Calculated properties

r²SCAN run on PbTi5 [Cmmm, no. 65] finished: ΔH_f = -0.09 eV per atom
r2SCAN+rVV10 run on ErNaCl4 [P2/c, no. 13] finished: ΔH_f = -2.52 eV per atom
r2SCAN+rVV10 run on Na3P3O9·6H2O [P-1, no. 2] finished: ΔH_f = -1.69 eV per atom; vs measured: NaH2PO4(H2O) (Pna21): formation enthalpy -438.1 kcal/mol (298 K)
r²SCAN run on Zn3CaF8 [Cm, no. 8] finished: ΔH_f = -2.95 eV per atom
r²SCAN run on Mo7W24Sb [Fm-3m, no. 225] finished: ΔH_f = 0.06 eV per atom
r2SCAN+SOC run on W2Nb4C5Si [P3m1] finished: ΔH_f = -0.22 eV per atom
r²SCAN run on Ag3Pd4Mg2 [C2/m, no. 12] finished: ΔH_f = -0.36 eV per atom
r2SCAN+rVV10 run on Hf2CrK2Se6 [C2/m, no. 12] finished: ΔH_f = -1.42 eV per atom
r²SCAN run on Hf3B2Bi [P63/mmc] finished: ΔH_f = -0.57 eV per atom
r²SCAN run on Ga5MgO8 [F-43m, no. 216] finished: ΔH_f = -2.08 eV per atom
r²SCAN run on Au2Ca3Si3 [Cmcm, no. 63] finished: ΔH_f = -0.69 eV per atom
r²SCAN run on TiHfGe [P-62m, no. 189] finished: ΔH_f = -0.75 eV per atom
vdW-DF3-opt2 run on Al20Ti2La [Fd-3m, no. 227] finished: ΔH_f = -0.26 eV per atom
r2SCAN+rVV10 run on BrF3 [Cmc2_1, no. 36] finished: ΔH_f = -0.96 eV per atom
TPSS run on InWO4 [Cmmm, no. 65] (remark: doubtful: it includes the strain energy of another functional's geometry) finished: ΔH_f = -1.77 eV per atom
r²SCAN run on Pu3InLi3S8 [R-3m, no. 166] finished: ΔH_f = -1.66 eV per atom